Simulation summary

Y2Sb (space group I4/mmm, #139)
functional: r2SCAN+rVV10
total magnetic moment: 1.0 μB per formula unit

LaMg3Rh (space group P21/m, #11)
functional: r²SCAN
total magnetic moment: 0.00 μB per formula unit

La2Y4O9 (space group C2/m)
functional: GGA-PBE
total magnetic moment: 0.00 μB per formula unit

MnCoCuGe2 (space group Pmma, #51)
functional: r²SCAN
total magnetic moment: 0.00 μB per formula unit